DFT results

SrV4O7 in C2/c by PBE+U => cell volume V 762.2 Å³, number of atoms in the cell 48, volume per atom 15.88 Å³
PaN2 in P-3m1, #164 by PBEsol => cell volume V 79.56 Å³, number of formula units Z 2
Na2BeGeAs2 in P3m1, #156 by PBEsol => cell volume V 127.2 Å³, number of atoms in the cell 6
B11 TiAg by PBEsol => cell volume V (4 atoms) 66.46 Å³, volume per atom 16.61 Å³
Pb2HgS3 in P-3m1, #164 by PET-MAD-S 1.6 (machine-learned potential) => cell volume V (12 atoms) 297.9 Å³
TmCuAs2 in P4/nmm, #129 by r2SCAN => cell volume V (8 atoms) 144.6 Å³
MnFePd6 in P4/mmm, #123 by r2SCAN => cell volume V (Z = 1) 116.9 Å³
wurtzite InSb by PET-OMat-S+D3(BJ) (machine-learned potential) => cell volume V 140.5 Å³, number of formula units Z 2
lenaite (AgFeS2) by r2SCAN => cell volume V 332.3 Å³, number of atoms in the cell 16
MgGd4Co in F-43m, #216 by PBE+U => cell volume V 2615 Å³, number of formula units Z 16
MgPtAgGa in F-43m by PBE => cell volume V (16 atoms) 267.7 Å³
Zr2SnH4 in I4/mcm, #140 by r2SCAN => cell volume V (Z = 4) 308.8 Å³, volume per atom 11.03 Å³
SrZrNi2Sb2 in R3m, #160 by PBEsol => cell volume V (hexagonal axes) 387.4 Å³, number of atoms in the cell 18
trirutile-type LiMgFeF6 in P4_2nm, #102 by r2SCAN+U => cell volume V (18 atoms) 194.4 Å³, volume per atom 10.80 Å³
ZrCoSi in Pnma, #62 by r2SCAN => cell volume V (Z = 4) 175.5 Å³, volume per atom 14.63 Å³
fluorite-type PtAl2 by PBEsol => cell volume V 205.0 Å³, number of formula units Z 4
Ho9Ti6TaO28 in Cm by r2SCAN => cell volume V 1061 Å³, number of atoms in the cell 88, volume per atom 12.06 Å³
MgScRuIrZn2 in P1 by r2SCAN => cell volume V 183.1 Å³, number of formula units Z 2
In8Ga3 in C2/m by r2SCAN => cell volume V (22 atoms) 529.2 Å³, volume per atom 24.05 Å³
CsCl-type ZnY by PBE => cell volume V (Z = 1) 46.12 Å³
SnSi2O6 in C222 by PBE => cell volume V 298.0 Å³, number of atoms in the cell 18, volume per atom 16.56 Å³
Mg3STe2 in P-3m1, #164 by PET-OMat-S (machine-learned potential) => cell volume V (Z = 1) 141.8 Å³
AgAl3P2Te2 in P-4m2, #115 by PBEsol => cell volume V 198.4 Å³, number of formula units Z 1
CrAl2B6 in R-3m by PBE => cell volume V (hexagonal axes) 217.6 Å³, number of atoms in the cell 27